Compound  Space group  Functional  Result
CeEu2B2N4  No. 71  r2SCAN  ΔE_hull 26 meV/atom; cohesive energy (E_coh) 5.78 eV per atom; density of states at the Fermi level 0.80 per eV per atom; unrenormalized Sommerfeld coefficient γ_0 17.01 mJ/(mol K²); density 7.35 g/cm3
V2FeNi  No. 123  r2SCAN  ΔE_hull 119 meV/atom; cohesive energy (E_coh) 4.71 eV per atom; density of states at the Fermi level 1.01 per eV per atom; unrenormalized Sommerfeld coefficient γ_0 9.52 mJ/(mol K²); density 7.21 g/cm3
Co2Sn3  C2/c  r2SCAN  ΔE_hull 138 meV/atom; cohesive energy (E_coh) 3.71 eV per atom; density of states at the Fermi level 0.33 per eV per atom; unrenormalized Sommerfeld coefficient γ_0 3.90 mJ/(mol K²); density 8.29 g/cm3; SOC-corrected formation energy 0.139 eV per atom
Sr4Ca4CuCo7O24  No. 8  r2SCAN+U  ΔE_hull 117 meV/atom; density of states at the Fermi level 0.17 per eV per atom; unrenormalized Sommerfeld coefficient γ_0 16.4 mJ/(mol K²); density 5.21 g/cm3
HfTiCu3  No. 129  r2SCAN  ΔE_hull 34 meV/atom; cohesive energy (E_coh) 4.68 eV per atom; density of states at the Fermi level 0.29 per eV per atom; unrenormalized Sommerfeld coefficient γ_0 3.40 mJ/(mol K²); density 9.50 g/cm3; SOC-corrected formation energy -0.133 eV per atom
Ba2AsTe5  Cm  r2SCAN+rVV10  ΔE_hull 102 meV/atom; cohesive energy (E_coh) 3.48 eV per atom; density of states at the Fermi level 0.28 per eV per atom; unrenormalized Sommerfeld coefficient γ_0 5.20 mJ/(mol K²); density 5.61 g/cm3; SOC-corrected formation energy -0.976 eV per atom
Pd3S2  No. 15  r2SCAN  ΔE_hull 114 meV/atom; cohesive energy (E_coh) 3.92 eV per atom; density of states at the Fermi level 0.45 per eV per atom; unrenormalized Sommerfeld coefficient γ_0 5.25 mJ/(mol K²); density 7.62 g/cm3
ZrPdZn  Immm  r2SCAN  ΔE_hull 24 meV/atom; cohesive energy (E_coh) 4.33 eV per atom; density of states at the Fermi level 0.56 per eV per atom; unrenormalized Sommerfeld coefficient γ_0 3.96 mJ/(mol K²); density 8.76 g/cm3
CaPt3Si2  No. 12  r2SCAN  ΔE_hull 1 meV/atom; cohesive energy (E_coh) 5.73 eV per atom; density of states at the Fermi level 0.34 per eV per atom; unrenormalized Sommerfeld coefficient γ_0 4.74 mJ/(mol K²); density 11.24 g/cm3; SOC-corrected formation energy -0.963 eV per atom
MgAg4Au  C2/m  r2SCAN  ΔE_hull 58 meV/atom; cohesive energy (E_coh) 2.91 eV per atom; density of states at the Fermi level 0.27 per eV per atom; unrenormalized Sommerfeld coefficient γ_0 3.78 mJ/(mol K²); density 10.4 g/cm3; SOC-corrected formation energy -0.146 eV per atom
Ba5Zn  No. 12  r2SCAN  ΔE_hull 24 meV/atom; cohesive energy (E_coh) 2.00 eV per atom; density of states at the Fermi level 1.00 per eV per atom; unrenormalized Sommerfeld coefficient γ_0 14.16 mJ/(mol K²); density 3.81 g/cm3
La2AgZn  No. 225  r2SCAN  ΔE_hull 19 meV/atom; cohesive energy (E_coh) 3.33 eV per atom; density of states at the Fermi level 1.06 per eV per atom; unrenormalized Sommerfeld coefficient γ_0 9.96 mJ/(mol K²); density 6.86 g/cm3
Nb2Mn21B6  Fm-3m  r2SCAN  ΔE_hull 91 meV/atom; cohesive energy (E_coh) 4.22 eV per atom; density of states at the Fermi level 0.61 per eV per atom; unrenormalized Sommerfeld coefficient γ_0 42.0 mJ/(mol K²); density 7.11 g/cm3
Zr2BeAs  No. 11  r2SCAN  ΔE_hull 0.0 meV/atom; cohesive energy (E_coh) 5.40 eV per atom; density of states at the Fermi level 0.46 per eV per atom; unrenormalized Sommerfeld coefficient γ_0 4.36 mJ/(mol K²); density 6.50 g/cm3
Sc5GeS5  No. 12  r2SCAN  ΔE_hull 6 meV/atom; cohesive energy (E_coh) 5.50 eV per atom; density of states at the Fermi level 0.21 per eV per atom; unrenormalized Sommerfeld coefficient γ_0 5.4 mJ/(mol K²); density 3.48 g/cm3
Nb2Mn3Pt  No. 194  r2SCAN  ΔE_hull 37 meV/atom; cohesive energy (E_coh) 5.00 eV per atom; density of states at the Fermi level 0.69 per eV per atom; unrenormalized Sommerfeld coefficient γ_0 9.78 mJ/(mol K²); density 9.92 g/cm3; SOC-corrected formation energy -0.300 eV per atom